Within PET-MAD-S 1.6 (machine-learned potential), orthorhombic LiSb2 (space group Cmcm) is found to have a conventional cell volume (12 atoms) of 302.6 Å³.
Within r²SCAN+U, monoclinic CaAgNiReO6 (space group P21) is found to have a cell volume of 227.2 Å³ and a number of formula units Z of 2.
monoclinic In2GaAs3 (space group Cm) was studied in r²SCAN, where its unit cell volume equals 317.5 Å³ and its number of formula units Z equals 2.
trigonal RbAg2SbS4 (space group P3221) was studied in GGA-PBE, where its conventional cell volume equals 665.5 Å³ and its number of formula units Z equals 3.